{"compound": "NaCrSnS4", "space_group": "Pm, #6", "method": "DFT-r2SCAN", "Neel temperature [K]": 68, "T_MFA [K]": 163, "θCW [K]": 4.4, "magnon bandwidth [meV]": 46, "max. magnon speed [km s⁻¹]": 13}
{"compound": "ZnCoO(PO4)", "space_group": "P-1, #2", "method": "r2SCAN+U", "Neel temperature [K]": 15, "T_MFA [K]": 31, "θCW [K]": 11, "magnon bandwidth [meV]": 14, "max. magnon speed [km s⁻¹]": 0.86, "lowest magnon velocity [km s⁻¹]": 0.35}
{"compound": "KCaCoCl5", "space_group": "C2/c, #15", "method": "r2SCAN+U+rVV10", "Neel temperature [K]": 0.65, "T_MFA [K]": 1.1, "θCW [K]": -1.3, "magnon bandwidth [meV]": 0.21, "max. magnon speed [km s⁻¹]": 0.13, "lowest magnon velocity [km s⁻¹]": 0.03}
{"compound": "C10H6Cu3N16O4", "space_group": "P21/c", "method": "r2SCAN+rVV10", "Neel temperature [K]": 8.8, "T_MFA [K]": 47, "θCW [K]": -9.9, "magnon bandwidth [meV]": 35, "max. magnon speed [km s⁻¹]": 9.5}